Simulation summary

Formula & Space group & Case & Method & Sommerfeld coefficient [mJ/(mol K²)] \\
\hline
Y5NiSe4(100) surface & I4/m & d_slab = 8.9 Å & PBEsol+DMFT & 25.49 \\
NiCuO6 & R-3 & - & PBEsol+DMFT & 18.720 \\